{"compound": "Er2HfS5", "space_group": "Pnma", "system": "Hf vacancy, in the growth that favours it most", "method": "r2SCAN with HSE06 band edges", "remark": "further charges may be stable", "ΔHf (EF = E_VBM + Eg/2) [eV]": 2.92}
{"compound": "trigonal BaGeTeO6", "space_group": "P312, No. 149", "system": "Ba monovacancy (V(Ba)), Δμ at the growth limit of lowest defect ΔHf", "method": "r2SCAN with HSE06 band edges", "ΔHf (EF = E_VBM + Eg/2) [eV]": 3.34}
{"compound": "monoclinic SrCa5O6", "space_group": "C2/m, No. 12", "system": "interstitial H (H(i)), Δμ at the growth limit of lowest defect ΔHf", "method": "r2SCAN with HSE06 band edges", "ΔHf (EF = E_VBM + Eg/2) [eV]": 1.47}
{"compound": "hexagonal K2HfH6", "space_group": "P-62m, No. 189", "system": "Hf-site Sc (Sc(Hf)), equilibrated with the crystal's decomposition phases", "method": "r2SCAN with HSE06 band edges", "remark": "further charges may be stable", "ΔHf (EF = E_VBM + Eg/2) [eV]": 2.36}
{"compound": "monoclinic Ba3Si2As4", "space_group": "C2/c, No. 15", "system": "Si monovacancy (V(Si)), Δμ at the growth limit of lowest defect ΔHf", "method": "r2SCAN+rVV10 with HSE06 band edges", "remark": "further charges may be stable", "ΔHf (EF = E_VBM + Eg/2) [eV]": 1.62}
{"compound": "LiCuO", "space_group": "I4/mmm", "system": "Cu on Li's site, in the growth that favours it most", "method": "r2SCAN with HSE06 band edges", "ΔHf (EF = E_VBM + Eg/2) [eV]": 0.38}
{"compound": "rhombohedral ZnAlAsS", "space_group": "R3m, No. 160", "system": "S-site N (N(S)), Δμ at the growth limit of lowest defect ΔHf", "method": "r2SCAN with HSE06 band edges", "ΔHf (EF = E_VBM + Eg/2) [eV]": 2.09}
{"compound": "cubic ordered Hg0.125Cd0.875Te", "space_group": "F-43m, No. 216", "system": "Hg-on-Cd antisite (Hg(Cd)), Wyckoff site 24g, x = 0.0, y = 0.25, z = 0.25, growth conditions minimizing the defect's E_form", "method": "r2SCAN+rVV10 with HSE06 band edges", "ΔHf (EF = E_VBM + Eg/2) [eV]": 0.02}
{"compound": "rhombohedral Cu4SnP10", "space_group": "R3m, No. 160", "system": "P-site Ge (Ge(P)), Wyckoff site 9b, x = 0.17, y = 0.83, z = 0.33, growth conditions minimizing the defect formation energy", "method": "r2SCAN with HSE06 band edges", "ΔHf (EF = E_VBM + Eg/2) [eV]": 0.82}
{"compound": "MgSO4", "space_group": "Pnma", "system": "C on O's site, site 8d at 0.12 0.07 0.34, in the growth that favours it most", "method": "r2SCAN with HSE06 band edges", "ΔHf (EF = E_VBM + Eg/2) [eV]": 5.73}
{"compound": "Sr2CrN3", "space_group": "P-1", "system": "N vacancy, site 2i at 0.4 0.84 0.91, in the growth that favours it most", "method": "r2SCAN with HSE06 band edges", "ΔHf (EF = E_VBM + Eg/2) [eV]": 0.61}
{"compound": "CdSbS2Cl", "space_group": "Pnma", "system": "S vacancy, site 4c at 0.24 0.25 0.33, in the growth that favours it most", "method": "r2SCAN with HSE06 band edges", "ΔHf (EF = E_VBM + Eg/2) [eV]": 1.12}
{"compound": "cubic Zn4P6ON12", "space_group": "I-43m, No. 217", "system": "N-site C (C(N)), equilibrated with the crystal's decomposition phases", "method": "r2SCAN with HSE06 band edges", "ΔHf (EF = E_VBM + Eg/2) [eV]": 2.41}
{"compound": "monoclinic SrCa4P8", "space_group": "C2/m, No. 12", "system": "P-site Ge (Ge(P)), most favourable growth environment for this defect, position 4i, (x, y, z) = (0.45, 0, 0.34)", "method": "r2SCAN with HSE06 band edges", "remark": "further charges may be stable", "ΔHf (EF = E_VBM + Eg/2) [eV]": 0.18}
{"compound": "CdZn3O4", "space_group": "Pmn21", "system": "Cd on Zn's site, site 4b at 0.25 0.34 0.5, in the growth that favours it most", "method": "r2SCAN with HSE06 band edges", "ΔHf (EF = E_VBM + Eg/2) [eV]": 0.37}
{"compound": "AuGaS2", "space_group": "Cc", "system": "N on S's site, site 4a at 0.26 0.17 0.77, in the growth that favours it most", "method": "r2SCAN with HSE06 band edges", "remark": "further charges may be stable", "ΔHf (EF = E_VBM + Eg/2) [eV]": 2.53}
{"compound": "monoclinic CaAl2SiO6", "space_group": "Cc, No. 9", "system": "O monovacancy (V(O)), 4a site (0.37, 0.22, 0.08), most favorable growth conditions for the defect", "method": "r2SCAN with HSE06 band edges", "remark": "further charges may be stable", "ΔHf (EF = E_VBM + Eg/2) [eV]": 0.66}
{"compound": "cubic ordered In0.875Al0.125As", "space_group": "F-43m, No. 216", "system": "In-site Mg (Mg(In)), Wyckoff site 24g, x = 0.0, y = 0.25, z = 0.25, growth conditions minimizing the defect's E_form", "method": "r2SCAN+rVV10 with HSE06 band edges", "ΔHf (EF = E_VBM + Eg/2) [eV]": 0.52}
{"compound": "MgCdTe2", "space_group": "Pmc21", "system": "Te vacancy, site 2a at 0 0.16 0.63, in the growth that favours it most", "method": "r2SCAN+rVV10 with HSE06 band edges", "remark": "further charges may be stable", "ΔHf (EF = E_VBM + Eg/2) [eV]": 2.14}
{"compound": "orthorhombic RbI3", "space_group": "Pnma, No. 62", "system": "I-site Se (Se(I)), Wyckoff 4c, x = 0.13, y = 0.25, z = 0.54, at equilibrium with the competing phases the host would decompose into", "method": "r2SCAN+rVV10 with HSE06 band edges", "ΔHf (EF = E_VBM + Eg/2) [eV]": 0.75}
{"compound": "AcBi3S6", "space_group": "P21/m", "system": "Zr on Ac's site, in the growth that favours it most", "method": "r2SCAN+rVV10 with HSE06 band edges", "ΔHf (EF = E_VBM + Eg/2) [eV]": 1.16}
{"compound": "cubic MgTe", "space_group": "F-43m, No. 216", "system": "Te monovacancy (V(Te)), Δμ at the growth limit of lowest defect ΔHf", "method": "r2SCAN+rVV10 with HSE06 band edges", "remark": "further charges may be stable", "ΔHf (EF = E_VBM + Eg/2) [eV]": 2.00}
{"compound": "tetragonal PdSe", "space_group": "P4_2/mbc, No. 135", "system": "Se-site F (F(Se)), Wyckoff site 8g, x = 0.4, y = 0.9, z = 0.25, growth conditions minimizing the defect's E_form", "method": "r2SCAN with HSE06 band edges", "remark": "further charges may be stable", "ΔHf (EF = E_VBM + Eg/2) [eV]": 0.22}
{"compound": "Bi4O7", "space_group": "P-1", "system": "Cl on O's site, site 2i at 0.1 0.68 0.54, in equilibrium with the phases into which the crystal would decompose", "method": "r2SCAN with HSE06 band edges", "remark": "further charges may be stable", "ΔHf (EF = E_VBM + Eg/2) [eV]": 1.80}
{"compound": "trigonal CsTa3O6(SeO3)2", "space_group": "P-3m1, No. 164", "system": "O self-interstitial (O(i)), Δμ at the growth limit of lowest defect ΔHf", "method": "r2SCAN with HSE06 band edges", "remark": "further charges may be stable", "ΔHf (EF = E_VBM + Eg/2) [eV]": 2.58}
{"compound": "Cd4ZnS5", "space_group": "R3m", "system": "N on S's site, site 3a at 0 0 0.65, in the growth that favours it most", "method": "r2SCAN with HSE06 band edges", "ΔHf (EF = E_VBM + Eg/2) [eV]": 2.92}
{"compound": "vysotskite (PdS)", "space_group": "P4_2/m, No. 84", "system": "S monovacancy (V(S)), Δμ at the growth limit of lowest defect ΔHf", "method": "r2SCAN with HSE06 band edges", "remark": "further charges may be stable", "ΔHf (EF = E_VBM + Eg/2) [eV]": 1.46}
{"compound": "SrBiO2Br", "space_group": "Cmcm", "system": "N on O's site, in the growth that favours it most", "method": "r2SCAN with HSE06 band edges", "ΔHf (EF = E_VBM + Eg/2) [eV]": 2.98}
{"compound": "monoclinic Na4MgTeO6", "space_group": "C2, No. 5", "system": "O self-interstitial (O(i)), Δμ at the growth limit of lowest defect ΔHf", "method": "r2SCAN with HSE06 band edges", "ΔHf (EF = E_VBM + Eg/2) [eV]": 2.71}
{"compound": "orthorhombic Ba3AlF9", "space_group": "Pnma, No. 62", "system": "F monovacancy (V(F)), Wyckoff position 4c at (0.36, 0.25, 0.65), growth conditions giving the defect its lowest formation energy", "method": "r2SCAN with HSE06 band edges", "ΔHf (EF = E_VBM + Eg/2) [eV]": -0.97}
{"compound": "triclinic Bi2S6O21", "space_group": "P-1, No. 2", "system": "O monovacancy (V(O)), most favourable growth environment for this defect, position 2i, (x, y, z) = (0.27, 0.72, 0.44)", "method": "r2SCAN+rVV10 with HSE06 band edges", "remark": "further charges may be stable", "ΔHf (EF = E_VBM + Eg/2) [eV]": 0.73}
{"compound": "Ba3(BO3)P", "space_group": "P63/mmc", "system": "Ba vacancy, site 4f at 1/3 2/3 0.6, in the growth that favours it most", "method": "r2SCAN with HSE06 band edges", "remark": "further charges may be stable", "ΔHf (EF = E_VBM + Eg/2) [eV]": 0.83}